DFT results

* AgZn2AlSe4 (P-42m): r2SCAN volume per atom 24 Å³/atom
* MoYBa2O6 (P-1, no. 2): r2SCAN+U volume per atom 15 Å³/atom
* cubic antiperovskite Sr3NBi: LDA volume per atom 27 Å³/atom
* FrRbAg2F5 (P4/mmm): r2SCAN volume per atom 19 Å³/atom
* Rb2KAgCl4 (Cmcm): r2SCAN+rVV10 volume per atom 31 Å³/atom
* PuNa2GeSe4 (P2/m, no. 10): r2SCAN+rVV10 volume per atom 25 Å³/atom
* Sn3Ca2SrTe6 (P-3m1, no. 164): HSE06+D3 volume per atom 32 Å³/atom
* Pb2Cs2S3 (P2_1/c, no. 14): r2SCAN+rVV10 volume per atom 35 Å³/atom
* InAgAu (F-43m, no. 216): HSE06 volume per atom 23 Å³/atom
* TaTlKCl6 (P-31c, no. 163): r2SCAN+rVV10 volume per atom 30 Å³/atom
* Sc2ZnAl3 (R-3m), +0.75% biaxial strain in the (0001) plane: PBEsol volume per atom 18 Å³/atom
* ordered Sc0.5In0.25Al0.25N (R-3m, no. 166): r2SCAN volume per atom 11 Å³/atom